According to r²SCAN+U, Sr(VO)2(PO4)2·4H2O [Cc] has an electron density-of-states effective mass of 7.2 m₀, an effective density of states in the conduction band at 300 K of 4.9e+20 cm^-3, an energy difference from the first conduction band to the next with the same spin of 0.00 eV, an energy offset to the CBM of the other spin channel of 0.74 eV, a hole effective mass mh* of 4.9 m₀ and a hole DOS mass mdh of 4.5 m₀.
At the DFT-r2SCAN level, Ca6N3Br2Cl [P-3m1] shows an electron density-of-states effective mass of 1.5 m₀, an effective density of states in the conduction band at 300 K of 4.4e+19 cm^-3, a ΔE to next CB of 0.11 eV, a hole effective mass mh* of 6.1 m₀, a hole DOS mass mdh of 21 m₀ and a 300 K effective density of valence-band states NV of 2.4e+21 cm^-3.
At the r²SCAN+rVV10 level, C12H14N4O2 [P2_1/c] shows an electron density-of-states effective mass of 5.2 m₀, an effective density of states in the conduction band at 300 K of 2.9e+20 cm^-3, a ΔE to next CB of 0.00 eV, a hole effective mass mh* of 13 m₀, a hole DOS mass mdh of 10 m₀ and a 300 K effective density of valence-band states NV of 8.4e+20 cm^-3.
At the r²SCAN+rVV10 level, TaRbSiS5 [P-1] shows an electron density-of-states effective mass of 1.4 m₀, an effective density of states in the conduction band at 300 K of 4e+19 cm^-3, a ΔE to next CB of 0.85 eV, a hole effective mass mh* of 1.4 m₀, a hole DOS mass mdh of 2.8 m₀ and a 300 K effective density of valence-band states NV of 1.2e+20 cm^-3.
At the DFT-r2SCAN level, Ba2(O2)F2 [C2/m] shows an electron density-of-states effective mass of 0.99 m₀, an effective density of states in the conduction band at 300 K of 2.5e+19 cm^-3, a ΔE to next CB of 0.81 eV, a hole effective mass mh* of 3.6 m₀, a hole DOS mass mdh of 13 m₀ and a 300 K effective density of valence-band states NV of 1.2e+21 cm^-3.
At the r²SCAN+U+rVV10 level, Fe2Tl3Br8 [P1] shows an electron density-of-states effective mass of 22 m₀, an effective density of states in the conduction band at 300 K of 2.6e+21 cm^-3, an energy difference from the first conduction band to the next with the same spin of 0.01 eV, a hole effective mass mh* of 8.4 m₀, a hole DOS mass mdh of 7.0 m₀ and a 300 K effective density of valence-band states NV of 4.6e+20 cm^-3.
According to r²SCAN+rVV10, La2CaTe4 [I-42d] has an electron density-of-states effective mass of 0.55 m₀, an effective density of states in the conduction band at 300 K of 1e+19 cm^-3, a ΔE to next CB of 0.05 eV, a hole effective mass mh* of 0.73 m₀, a hole DOS mass mdh of 2.7 m₀ and a 300 K effective density of valence-band states NV of 1.1e+20 cm^-3.
According to r²SCAN+rVV10, BiCaRbI6 [P312] has an electron density-of-states effective mass of 1.8 m₀, an effective density of states in the conduction band at 300 K of 5.9e+19 cm^-3, a ΔE to next CB of 0.23 eV, a hole effective mass mh* of 7.0 m₀, a hole DOS mass mdh of 11 m₀ and a 300 K effective density of valence-band states NV of 8.6e+20 cm^-3.
According to DFT-r2SCAN, NbIrCsO6 [Imma] has an electron density-of-states effective mass of 2.2 m₀, an effective density of states in the conduction band at 300 K of 8.2e+19 cm^-3, an energy difference from the first conduction band to the next with the same spin of 0.33 eV, a hole effective mass mh* of 6.0 m₀, a hole DOS mass mdh of 5.9 m₀ and a 300 K effective density of valence-band states NV of 3.6e+20 cm^-3.
At the r²SCAN+rVV10 level, Rb2GeOSeS [C2/m] shows an electron density-of-states effective mass of 0.41 m₀, an effective density of states in the conduction band at 300 K of 6.7e+18 cm^-3, a ΔE to next CB of 1.44 eV, a hole effective mass mh* of 3.6 m₀, a hole DOS mass mdh of 4.8 m₀ and a 300 K effective density of valence-band states NV of 2.7e+20 cm^-3.
At the r²SCAN+U level, LiMn2O2(SO4)2 [P1] shows an electron density-of-states effective mass of 4.5 m₀, an effective density of states in the conduction band at 300 K of 2.4e+20 cm^-3, an energy difference from the first conduction band to the next with the same spin of 1.68 eV, a hole effective mass mh* of 3.4 m₀, a hole DOS mass mdh of 6.9 m₀ and a 300 K effective density of valence-band states NV of 4.6e+20 cm^-3.
According to DFT-r2SCAN, ZrGeF6 [Fm-3m] has an electron density-of-states effective mass of 4.6 m₀, an effective density of states in the conduction band at 300 K of 2.5e+20 cm^-3, a ΔE to next CB of 0.13 eV, a hole effective mass mh* of 0.75 m₀, a hole DOS mass mdh of 1.9 m₀ and a 300 K effective density of valence-band states NV of 6.3e+19 cm^-3.